Formula & Space group & Functional & Colour CIELAB (L*) & Colour CIELAB (a*) & Colour CIELAB (b*) & Colour CIELAB (C*) \\
\hline
Sr$_3$In$_2$ & C2/c, #15 & r2SCAN & 78 & 0.00 & 8 & 8 \\
La3SnSb2 & Immm & r2SCAN+rVV10 & 64 & 2 & -2 & 3 \\
Sc3Hf2Al3 & Immm & r2SCAN & 80 & -2 & 1 & 2 \\
HfZrC & C2/m, #12 & r2SCAN & 72 & 1 & 10 & 10 \\
Hf$_4$PdZn$_3$ & P4/mmm, #123 & r2SCAN & 79 & 0.00 & 4 & 4 \\
La$_2$MgIr$_3$Si$_4$ & P-4m2, #115 & r2SCAN & 74 & 1 & 9 & 9 \\
Hf$_2$AsSe$_2$ & R-3m, #166 & r2SCAN+rVV10 & 56 & 14 & -10 & 17 \\
LuRuGa$_2$ & P2$_1$/m, #11 & r2SCAN & 77 & -1 & 5 & 5 \\